DFT results

ScWO4 (Cmmm) by DFT-HSE06 => unit cell volume (Z = 2) 138.0 Å³
MgPb₄S₂Se₃ (R3m, no. 160) by PET-OMat-S (machine-learned potential) => unit cell volume (hexagonal axes) 807.2 Å³, number of formula units Z 3
ZrSe₃ (P2₁/m, no. 11) by DFT (LDA) => unit cell volume (Z = 2) 180.5 Å³, volume per atom 22.57 Å³
SnBiSe3 (R-3) by PBEsol+D3(BJ) => unit cell volume (hexagonal axes, Z = 6) 802.3 Å³
TiNbSe₄ (P2/m, no. 10) by rVV10 => unit cell volume 135.5 Å³, number of atoms in the cell 6, volume per atom 22.58 Å³
CaCu2P2 (I4/mmm) by PET-OMAD-S (machine-learned potential) => unit cell volume (Z = 2) 151.0 Å³
Zr₆MnBi₂ (P6̄2m, no. 189) by DFT-r2SCAN => unit cell volume (9 atoms) 204.1 Å³
MoZrN₂ (Pnnm, no. 58) by PET-MAD-S 1.6 (machine-learned potential) => unit cell volume (Z = 2) 89.77 Å³
In₂AlSb₃ (I4̄m2, no. 119) by PET-MAD-S 1.6+D3(BJ) (machine-learned potential) => unit cell volume (12 atoms) 390.1 Å³
Cd₁₂Ge₁₇B₈O₅₈ (P4̄, no. 81) by r2SCAN+rVV10 => unit cell volume (95 atoms) 1043 Å³
KBaCoH₆ (F4̄3m, no. 216) by DFT-r2SCAN => unit cell volume 477.0 Å³, number of formula units Z 4
NaRhSe₂ (R3̄m, no. 166) by DFT-PBEsol => unit cell volume (hexagonal axes, 12 atoms) 241.7 Å³, volume per atom 20.14 Å³
Al(OH)₂Cl·2H₂O (C2/c, no. 15) by r2SCAN+rVV10 => unit cell volume 484.8 Å³, number of formula units Z 4
VCoNiSi₃ (R3m, no. 160) by DFT-PBEsol => unit cell volume (hexagonal axes, Z = 3) 231.8 Å³
Cr₃Se₄ (R3̄, no. 148) by DFT-PBEsol => unit cell volume (hexagonal axes, 42 atoms) 741.7 Å³
Dy₃Ag₃Si₂Ge (P6̄2m, no. 189) by DFT-PBEsol => unit cell volume (Z = 1) 177.0 Å³, volume per atom 19.67 Å³